Simulation summary

r2SCAN+rVV10 predicts that MnSb4Se7 (C2/m, no. 12) has a computed band gap Eg of 0.55 eV.

r2SCAN+rVV10 gives RbNaNp2Br8 (P-1, no. 2) an enthalpy of formation of -1.85 eV per atom.

DFT (r2SCAN) gives Ti4AuGeN2 (P-6m2, no. 187) a density of states at the Fermi level with spin-orbit coupling of 0.43 per eV per atom.

DFT (r2SCAN) predicts that YAgAu2 (Pmmn, no. 59) has a C44 of 39.5 GPa, a C55 of 4.3 GPa and a C66 of 31.7 GPa.